compound	space group	theory	result	experimental value
cubic perovskite barium tin oxide	-	QSGW with the vertex	bandgap E$_{g}$ (QSGW + vertex) 3.73 eV; minimum direct band gap from QSGW with vertex corrections 4.13 eV	band gap = 3.1 eV (perovskite), smallest direct gap = 3.5 eV (cubic perovskite, approximate)
Zn2PtO4	Imma	QSGW with the vertex	bandgap E$_{g}$ (QSGW + vertex) 3.22 eV; minimum direct band gap from QSGW with vertex corrections 3.46 eV	-
MgAl$_{10}$O$_{16}$ (magnesium aluminum oxide)	R3m	QSGW with the vertex	bandgap E$_{g}$ (QSGW + vertex) 9.12 eV	-